Simulation summary

RPBE predicts that the (101) surface of Ho<sub>2</sub>Ni<sub>3</sub>Si<sub>5</sub> (Ibam) (slab: large) has a carbon adsorption energy calculated with the RPBE functional of 2.21 eV, an oxygen adsorption energy calculated with the RPBE functional of -0.95 eV and a difference in energy of adsorption (C minus O) at the GGA-RPBE level of 3.16 eV.